{"compound": "hexagonal Zr3N2S", "space_group": "No. 194", "system": "neutral nitrogen self-interstitial (N_i), 48-atom cell", "method": "r²SCAN", "largest displacement of a host atom [Å]": 0.527}